We ran r2SCAN on Na6CeO5 (I4mm) and found that its isochoric heat capacity (50 K) is 47 J/(mol K), its isochoric heat capacity (100 K) is 134 J/(mol K), its isochoric heat capacity (200 K) is 227 J/(mol K), its isochoric heat capacity (298 K) is 262 J/(mol K), its isochoric heat capacity (600 K) is 289 J/(mol K) and its isochoric heat capacity (1000 K) is 295 J/(mol K).
We ran r2SCAN+U on monoclinic BaMn2O14Si4Sr2 (#5) and found that its vibrational entropy (50 K) is 25 J/(mol K), its vibrational entropy (100 K) is 99 J/(mol K), its vibrational entropy (200 K) is 262 J/(mol K), its vibrational entropy (298 K) is 405 J/(mol K), its vibrational entropy (600 K) is 727 J/(mol K) and its vibrational entropy (1000 K) is 998 J/(mol K).
When rhombohedral Mg3Ni2Sn2 (#166) is calculated with r2SCAN, the energy above hull is 70 meV/atom, the cohesive energy is 3.19 eV/atom, the states at Fermi level is 0.34 per eV per atom, the unenhanced Sommerfeld coefficient is 5.53 mJ/(mol K²), the density is 5.73 g/cm³ and the formation energy with spin-orbit coupling is -0.194 eV/atom.
We ran PBEsol+DMFT on orthorhombic CaP2Ru2Sr (#74) and found that its electronic heat capacity coefficient γ is 9.654 mJ/(mol K²).
We ran r2SCAN on tetragonal As3Ca2NiPd4 (#115) and found that its energy above hull is 107 meV/atom, its cohesive energy is 4.06 eV/atom, its states at Fermi level is 0.58 per eV per atom, its unenhanced Sommerfeld coefficient is 13.7 mJ/(mol K²) and its density is 7.14 g/cm³.
When tetragonal GeIrLaN (#129) is calculated with r2SCAN, the energy above hull is 0.0 meV/atom, the cohesive energy is 5.97 eV/atom, the states at Fermi level is 0.27 per eV per atom, the unenhanced Sommerfeld coefficient is 2.56 mJ/(mol K²), the density is 9.92 g/cm³ and the formation energy with spin-orbit coupling is -1.025 eV/atom.
When rhombohedral PdPt8Y3 (#160) is calculated with r2SCAN, the energy above hull is 33 meV/atom, the cohesive energy is 6.17 eV/atom, the states at Fermi level is 0.76 per eV per atom, the unenhanced Sommerfeld coefficient is 21.6 mJ/(mol K²), the density is 14.75 g/cm³ and the formation energy with spin-orbit coupling is -0.991 eV/atom.
We ran r2SCAN on trigonal Ag3AuPd2 (#164) and found that its energy above hull is 19 meV/atom, its cohesive energy is 3.46 eV/atom, its states at Fermi level is 0.38 per eV per atom, its unenhanced Sommerfeld coefficient is 5.40 mJ/(mol K²), its density is 12.36 g/cm³ and its formation energy with spin-orbit coupling is -0.087 eV/atom.